First-principles data

compound & symmetry & functional & remark & result \\
\hline
MoSnSSe$_{3}$ & Cm, monoclinic & rev-vdW-DF2 & - & conventional cell volume (12 atoms) 278.6 Å³ \\
Hf$_{2}$Zr$_{2}$CN$_{3}$ & P4/mmm, tetragonal & r²SCAN & - & conventional cell volume 96.43 Å³; number of formula units Z 1 \\
AuCu3-type YSn$_{3}$ & Pm$\bar{3}$m, cubic & r²SCAN & - & conventional cell volume 103.6 Å³; number of atoms in the cell 4 \\
Cu3Au-type Ag$_{3}$Au & - & GGA-PBE & doubtful & conventional cell volume (4 atoms) 71.39 Å³ \\
AgAlHfSe$_{4}$ & I$\bar{4}$, tetragonal & HSE & - & conventional cell volume (Z = 2) 397.9 Å³ \\
manganese monotelluride & Fm$\bar{3}$m, cubic & GGA-PBE & not the ground state & conventional cell volume 187.5 Å³; number of formula units Z 4 \\
K2Mn2V9O17 & P1 & r²SCAN+U & - & conventional cell volume (Z = 1) 368.4 Å³; volume per atom 12.28 Å³ \\
FeCoB$_{2}$ & Pmn2$_{1}$, orthorhombic & GGA-PBEsol & - & conventional cell volume 60.99 Å³; number of atoms in the cell 8 \\
ZrTa$_{2}$MoGe$_{2}$ & Fmm2, orthorhombic & PET-OMAD-S (machine-learned potential) & - & conventional cell volume (24 atoms) 403.1 Å³ \\
W$_{3}$Ti$_{2}$ & I4/mmm, tetragonal & PET-OMAD-S (machine-learned potential) & - & conventional cell volume (Z = 2) 158.3 Å³ \\
CsCaMg3P3 & Pmm2 & HSEsol & - & conventional cell volume 213.3 Å³; number of atoms in the cell 8 \\
butter of arsenic & P2$_{1}$2$_{1}$2$_{1}$, orthorhombic & MACE-MPA-0+D3(BJ) (machine-learned potential) & - & conventional cell volume (Z = 4) 483.4 Å³ \\
TiPtNiAl$_{3}$ & Amm2, orthorhombic & EAM (force field) & doubtful: it relaxed to a cell whose proportions differ from the given one's by over 8% & conventional cell volume (12 atoms) 182.4 Å³ \\
Ba$_{2}$AgCu$_{2}$ & R$\bar{3}$m, rhombohedral & HSE & - & conventional cell volume (hexagonal axes, 15 atoms) 525.4 Å³ \\
chalcopyrite ZnSiP2 & I-42d & HSE & - & conventional cell volume 305.4 Å³; number of formula units Z 4 \\
HfCo$_{2}$NiSi$_{4}$ & Pm, monoclinic & r²SCAN & - & conventional cell volume (Z = 1) 102.7 Å³ \\
Y$_{3}$AsSe$_{3}$ & I4$_{1}$32, cubic & r²SCAN & - & conventional cell volume 1558 Å³; number of formula units Z 8 \\
nickel tungsten oxide & P2/c, monoclinic & r²SCANh & - & conventional cell volume 126.8 Å³; number of atoms in the cell 12 \\
zinc silicon nitride & P$\bar{6}$m2, hexagonal & PBE+D3(BJ) & - & conventional cell volume 46.12 Å³; number of atoms in the cell 4 \\
Na$_{3}$VS$_{2}$Se$_{2}$ & Fmm2, orthorhombic & GGA-PBEsol & - & conventional cell volume 724.9 Å³; number of formula units Z 4 \\
Ga$_{7}$BN$_{8}$ & Cm, monoclinic & HSE & - & conventional cell volume 338.6 Å³; number of atoms in the cell 32 \\
CsK3Cl2I2 & I4/mmm & PET-OMAD-S (machine-learned potential) & - & conventional cell volume 645.3 Å³; number of formula units Z 2 \\
Ca$_{2}$Os$_{2}$Si$_{2}$B & I4/mmm, tetragonal & r²SCAN & - & conventional cell volume (Z = 2) 252.0 Å³ \\
KInSe$_{2}$ & P$\bar{4}$m2, tetragonal & GGA-PBEsol & - & conventional cell volume 137.3 Å³; number of atoms in the cell 4 \\